DFT results

We ran r²SCAN+rVV10 on Na$_{2}$LiNp$_{3}$Se$_{6}$ (C2/m) and found that its mean atomic volume is 26 Å3/atom.
When Ca3P14 (P21/c) is calculated with r2SCAN meta-GGA, the mass density is 2.38 g/cm^3, the decomposition energy ΔE$_{d}$ (compound minus competing phases) is 40 meV per atom and the atomization energy per atom is 3.66 eV/atom.